orthorhombic PrAlO₃ / r2SCAN / cell volume V (20 atoms): 215.0 Å³ / volume per atom: 10.75 Å³
orthorhombic Na₂InI₃ [Immm, orthorhombic] / r²SCAN+SOC / unit cell volume: 445.5 Å³ / number of formula units Z: 2
Li3NbS2Se2 [Cmm2] / SOGGA / volume of the conventional unit cell: 448.8 Å³ / number of atoms in the cell: 16
cubic Na₂WO₄ [Fd3̄m, cubic] / r²SCAN+U / volume of the unit cell: 752.1 Å³ / number of formula units Z: 8 / volume per atom: 13.43 Å³
tetragonal CuAl₅ [P4/mmm, tetragonal] / EAM (force field) / unit-cell volume (6 atoms): 95.33 Å³
triclinic SrY₁₅In₁₅SiO₄₈ [P1, triclinic] / HSE06 / volume of the conventional unit cell (Z = 1): 1021 Å³ / volume per atom: 12.76 Å³
orthorhombic NbGa₂ [Cmmm, orthorhombic] / r2SCAN / volume of the unit cell: 193.4 Å³ / number of formula units Z: 4
HfCoNiSi2 [I-4m2] / r²SCAN+rVV10 (remark: doubtful) / volume of the unit cell: 132.2 Å³ / number of formula units Z: 2 / volume per atom: 13.22 Å³